Simulation summary

Formula; Symmetry; Theory; Result
double perovskite Br6Cs2InNa; -; r²SCAN; "cell volume 1395 Å³; number of formula units Z 4"
Co3Sc2Sn; P6_3/mmc; r²SCAN; "cell volume 190.4 Å³; number of atoms in the cell 12"
CdHgSeTe; R3m; GAM; "cell volume (hexagonal axes) 854.2 Å³; number of formula units Z 6"
elpasolite Br6Cs2NaY; -; GGA-PBEsol; cell volume (Z = 4) 1415 Å³
As2P6Sc3Y5; R-3m; PET-OMAD-S+D3(BJ) (machine-learned potential); cell volume (hexagonal axes, 48 atoms) 970.2 Å³
In3Al3As4Bi2; Cm; r²SCAN; "cell volume 683.8 Å³; number of formula units Z 2"
Ca5Si2As6; Pbam; r²SCAN; "cell volume 618.3 Å³; number of atoms in the cell 26"
FeP; I41md; CHGNet 0.3.0 (machine-learned potential); cell volume (8 atoms) 90.96 Å³
calcite-type AlBO3; R-3c; r²SCAN; cell volume (hexagonal axes, 30 atoms) 237.0 Å³
Ga5AlAs6; R3; PET-MAD-S 1.6 (machine-learned potential); cell volume (hexagonal axes, Z = 3) 822.6 Å³
Fe2TiO5; Cmcm; r2SCAN+U; "cell volume 366.7 Å³; number of formula units Z 4"
B2Co2Zn; Pmmn; r²SCAN; "cell volume (Z = 2) 88.00 Å³; volume per atom 8.800 Å³"
AlB2; P6/mmm; GGA-PBEsol; "cell volume 25.40 Å³; number of atoms in the cell 3; volume per atom 8.467 Å³"
SrCaS2; P4/mmm; GGA-PBEsol; "cell volume 98.10 Å³; number of atoms in the cell 4"
BaMnF4; Cmc21; vdW-DF3-opt2; "cell volume (24 atoms) 377.5 Å³; volume per atom 15.73 Å³"
Sn2Si3Ge5; I-4m2; PET-MAD-S 1.6 (machine-learned potential); "cell volume 482.8 Å³; number of formula units Z 2"